First-principles data

- yttrium monoxide (space group R-3m): r2SCAN width of the hyperbolic region 0.94 eV, average interband ε₂ between 800 and 2500 nm 12
- FrSeO2F (space group P21/m): r2SCAN calculated E_g (direct) 4.02 eV, calculated band gap with SOC 4.00 eV, calculated min. direct gap (incl. SOC) 4.00 eV
- Bi3AuCo (space group P21/m): r2SCAN average of the 9 shortest interatomic distances from the Co site 2.699 angstrom
- WSrN3 (space group P1): r2SCAN K_0 114 GPa
- ordered Hf0.5Zr1.5Sn (space group P-4m2): r2SCAN log-log slope of magnetic moment versus volume 3.10, bulk modulus of elasticity 106 GPa
- TiK2Cl4F (space group P4/mmm): HSE06 maximum absolute site-projected moment within Ti spheres 0.69 Bohr magnetons
- P-4m2 CdZnTe2(100) [zincblende (110)] on C2/m Zn2V2O7(021): r2SCAN+rVV10 work of separation (WoS) 0.69 J m-2, minimum interfacial distance 1.98 angstrom, dipole-induced potential shift at the interface -0.61 eV
- 6H-zinc(II) selenide: r2SCAN wavenumber of the most intense Raman band 203 cm⁻¹, Raman peak area percent (strongest line) 30, average electronic dielectric constant 6.37 [experiment: ZnSe (F-43m): electronic permittivity 5.7]
- AuCeFrSe3 (space group Cmcm): r2SCAN+rVV10 energy above the hull (EAH) 0.0 meV/atom, density 7.20 g/cm3, DFT+SOC formation energy -1.398 eV/atom
- Au3Cs8Br4 (space group C2/m): r2SCAN+rVV10 elastic tensor component C44 1.9 GPa, elastic tensor component C55 2.1 GPa, elastic tensor component C66 2.0 GPa, elastic tensor component C15 0.1 GPa, elastic tensor component C25 0.2 GPa, elastic tensor component C35 0.3 GPa
- Ga4GeS7 (space group Pc): r2SCAN elastic tensor component C44 21.3 GPa, elastic tensor component C55 14.7 GPa, elastic tensor component C66 17.2 GPa, elastic tensor component C15 -1.2 GPa, elastic tensor component C25 -0.4 GPa, elastic tensor component C35 -3.5 GPa
- SnRuMg (space group Fdd2): r2SCAN avg. Bader vol. (Mg) 5.3 Å³, avg. Bader vol. (Ru) 23.6 Å³, avg. Bader vol. (Sn) 22.0 Å³
- CdSnSbP (space group Cc), O on P's site: r2SCAN+rVV10 with HSE06 band edges (remark: further charges may be stable) ZPL (e⁻ capture at q = 0) 0.30 eV, Franck–Condon shift for electron capture at charge 0 0.42 eV, mean phonon energy E_ph for capture of an electron by the 0 charge state 14 meV, S (Huang–Rhys, lower bound) for e⁻ capture at q = 0 30.4, classical electron capture barrier ΔE_b (initial charge 0) 0.01 eV
- α-CaF2 (111) grown on tetragonal TiAl (001): r2SCAN+rVV10 (remark: this method missed its lab check) out-of-plane ε_∞ of the film 2.21
- zinc phosphorus trisulfide (space group C2/m), conduction electrons: HSE06 + SOC peak relaxation-time-normalized power factor at room temperature 22 ×10¹⁰ W/(m K² s), peak relaxation-time-normalized power factor at 600 K 54 ×10¹⁰ W/(m K² s), peak relaxation-time-normalized power factor at 900 K 80 ×10¹⁰ W/(m K² s)
- MoNb4HfN6 (space group R3), nitrogen-site carbon (C_N) (site 1 of 2), with 16.7% carbon: rSCAN density of states within about 0.4 eV of the Fermi energy 0.278 states/eV per atom
- Al5In2P5Sb2 (space group R3m), uniaxially strained by +3% along [11-20]: HSE06 ⟨ε_⊥⟩ -0.752 %
- Fe5As (space group Cmmm): r2SCAN per-atom electron population of the occupied Fe(3d) states 6.8, E_F-referenced center of mass of the occupied Fe 3d partial DOS -2.69 eV, per-atom electron population of the occupied As(4s) states 1.7, E_F-referenced center of mass of the occupied As 4s partial DOS -12.43 eV, per-atom electron population of the occupied As(4p) states 3.9, E_F-referenced center of mass of the occupied As 4p partial DOS -5.27 eV
- ScPtGa5 (space group P4/mmm): r2SCAN modulus of rigidity 36.6 GPa, Young's modulus 97.9 GPa, Poisson's ratio 0.34, density 8.09 g/cm3, bulk modulus of elasticity 99.5 GPa, universal elastic anisotropy (A_U) 0.52
- ordered CrSBr0.5Cl0.5 (space group Pmm2): r2SCAN+rVV10 per-atom electron population of the occupied Cr(3d) states 4.6, mean energy of the filled chromium 3d states measured from the valence band edge -2.26 eV, per-atom electron population of the occupied S(3p) states 4.6, mean energy of the filled sulfur 3p states measured from the valence band edge -3.10 eV, per-atom electron population of the occupied Br(4p) states 5.3, mean energy of the filled bromine 4p states measured from the valence band edge -2.57 eV
- InGa3Al2N6 (space group C222): r2SCAN atomic volume 11.7 Å3/atom
- PtCs3O2 (space group Pnnm): r2SCAN+rVV10 average spin moment per Pt atom including induced moments 1 Bohr magnetons
- rhombohedral TlBiS2 (10-14) grown on monoclinic Ga2O3 (100): r2SCAN+rVV10 work of separation (WoS) 0.562 J m-2, minimum interfacial distance 2.55 angstrom, dipole-induced potential shift at the interface -0.759 eV
- Ca2EuCu2O4Cl2 (space group I4/mmm): r2SCAN+U per-atom electron population of the occupied O(2p) states 5.1, E_F-referenced center of mass of the occupied O 2p partial DOS -3.98 eV, per-atom electron population of the occupied Cl(3p) states 5.7, E_F-referenced center of mass of the occupied Cl 3p partial DOS -4.56 eV